compound & space group & system & method & remark & result \\
\hline
SnSi2O6 & C2/c, monoclinic & - & r²SCAN & - & C46 -6.4 GPa \\
Zr3Nb2Ge3 & P63/mcm & - & r²SCAN & - & mean imaginary dielectric constant ε₂ due to interband transitions at wavelengths of 800 to 2500 nm 30 \\
Sr2ZnBiN & P2_1/m, monoclinic & - & r²SCAN+rVV10 & - & first-neighbor distance r(Zn–N) 1.89 angstrom; first-neighbor distance r(Sr–N) 2.46 angstrom; first-neighbor distance r(Zn–Bi) 2.67 angstrom \\
C18H14BrNO2S & P-1 & - & r²SCAN+rVV10 shifted to the HSE06 gap & - & refractive index in the long-wavelength limit 1.86; electronic dielectric constant 3.45; optical constant n at 589 nm 1.93; birefringence Δn at long wavelengths 0.440; birefringence (λ = 589 nm) 0.524; Abbe no. 16 \\
Fe2TiGa & Fm-3m, cubic & (1 1 0) surface plane, outermost layer Fe2TiGa, subsurface Fe2TiGa & r²SCAN & - & surface energy 1.79 J/m^2 \\
Mg2GeSiN4 & Pmn21 & Al on Si's site & r²SCAN with HSE06 band edges & further charges may be stable & ZPL energy for electron capture by the 0 charge state 2.95 eV; E_rel (e⁻ capture at q = 0) 0.61 eV; mean phonon energy of the q → q − 1 electron-capture transition with q = 0 68 meV; lower-bound estimate of the Huang–Rhys parameter S for electron trapping in charge state 0 9.0; configuration-coordinate crossing-point barrier for electron capture by the 0 charge state 2.26 eV; PL peak position for radiative electron capture by the 0 charge state 2.34 eV \\
CdBe2SeS2 & Cc & - & PBEsol & doubtful & hole eff. mass (directional harmonic avg.) 0.886 mₑ \\
TiNiSi-type MnCoGe & - & neutral Ge-site vacancy, Ge-rich conditions & r²SCAN & - & unrelaxed defect formation energy 3.11 eV; change in net magnetic moment 3.1 μB \\